Calculated properties

## monoclinic O9 P3 Rh1 [Cc]
r²SCAN results
energy above hull: 18 meV/atom
cohesive energy: 5.16 eV/atom
density: 3.56 g/cm³

## triclinic K3 O1 Sb1 [P1]
r²SCAN results
shear modulus: 7 GPa
Young's modulus: 18 GPa

## Mo$_2$B(101)–Cu(111) interface
r²SCAN+rVV10 results
work of separation: 3.74 J/m²
work of adhesion (at most twice the metal's surface energy): 3.71 J/m²
contact angle: 0 degrees
spacing: 1.71 Å

## BaCuBi2 [Cmcm]
r²SCAN+rVV10 results
absorption of a small sphere in water (400 to 700 nm): 17 μm²/μm³
absorption of a small sphere in water (700 to 1350 nm): 7.9 μm²/μm³